Computed values

## rhombohedral La$_2$Mg$_{16}$Ru in R3m, #160
r²SCAN results
E$_f$: -0.04 eV per atom

## tetragonal Sc$_5$GeTe$_4$ in I4/m, #87
DFT-LDA results
electronic DOS in a window of about ±0.2 eV centered on the Fermi energy: 0.661 states/eV per atom